Simulation summary

| formula | space group | functional | result |
|---|---|---|---|
| Ti2CoAu | P4/mmm | r2SCAN+rVV10 | volume of the unit cell 59.89 Å³; number of formula units Z 1 |
| ZnCdSiO4 | #26 | DFT (PBEsol) | volume of the conventional unit cell 139.8 Å³; number of atoms in the cell 14; volume per atom 9.984 Å³ |
| MgCdGe2As4 | I-4 | DFT (PBEsol) | cell volume 396.2 Å³; number of atoms in the cell 16 |
| PdBiSbO6 | #149 | r2SCAN meta-GGA | unit-cell volume (Z = 1) 118.9 Å³ |
| silver tetrathiotungstate | #121 | optB88-vdW | cell volume V (14 atoms) 343.3 Å³; volume per atom 24.52 Å³ |
| RuSmGe | #129 | r2SCAN meta-GGA | cell volume (6 atoms) 123.6 Å³; volume per atom 20.60 Å³ |
| NiCu2Pt6WMo2 | #38 | r2SCAN+rVV10 | unit cell volume (Z = 2) 338.0 Å³ |
| NbP | F-43m | DFT (PBEsol) | unit-cell volume (8 atoms) 168.6 Å³; volume per atom 21.08 Å³ |
| Sn2Sc6C | #225 | r2SCAN meta-GGA | unit cell volume (Z = 4) 743.0 Å³ |
| SnSiO4 | Ima2 | DFT (PBE) | unit-cell volume 575.9 Å³; number of atoms in the cell 24 |
| InGa3SbAs3 | Amm2 | DFT (PBEsol) | unit-cell volume 407.1 Å³; number of formula units Z 2 |
| hexagonal lutetium(III) oxide | - | GAM | unit cell volume 67.87 Å³; number of atoms in the cell 5 |